Simulation summary

r2SCAN-L gives Hf2PdIr (Fm-3m) (remark: doubtful) a mean Fermi velocity of 4.685 10⁵ m/s.
WC gives orthorhombic NiAl<sub>3</sub> (Pmmm, orthorhombic) (remark: doubtful) a mean Fermi velocity of 7.107 10⁵ m/s.
r2SCAN meta-GGA gives hexagonal LiIr (P-6m2, hexagonal) (remark: doubtful) a mean Fermi velocity of 4.855 10⁵ m/s.
mBEEF gives cubic CdRh<sub>2</sub>Zn (Fm-3m, cubic) (remark: doubtful) a mean Fermi velocity of 5.982 10⁵ m/s.
AM05 gives cubic MgScPtRh (F-43m, cubic) a mean Fermi velocity of 4.117 10⁵ m/s.